DFT results

orthorhombic copper diselenide by r²SCAN with the coupling to phonons => Sommerfeld coefficient γ in r2SCAN, with any correction for spin-orbit coupling 4.78 mJ/(mol K²)
Y$_{6}$IrHg$_{5}$ (space group Immm) by Eliashberg theory (on r²SCAN's linear response, with PBEsol's spin-orbit correction) => Sommerfeld coefficient γ in r2SCAN, with any correction for spin-orbit coupling 26.89 mJ/(mol K²), superconducting temperature by anisotropic Eliashberg theory in r2SCAN, with any correction for spin-orbit coupling 1.2 K, electron-phonon coupling λ 0.61, superconducting temperature by isotropic Eliashberg theory 1.2 K, London penetration depth without defects 76 nm, coherence length without defects in r2SCAN, with any correction for spin-orbit coupling 296 nm
hexagonal nickel nitride by r²SCAN with the coupling to phonons => Sommerfeld coefficient γ in r2SCAN, with any correction for spin-orbit coupling 7.23 mJ/(mol K²)
CoBe$_{2}$ (space group P$\bar{6}$2m), spin-orbit: if heavy by r²SCAN with the coupling to phonons => Sommerfeld coefficient γ in r2SCAN, with any correction for spin-orbit coupling 3.21 mJ/(mol K²)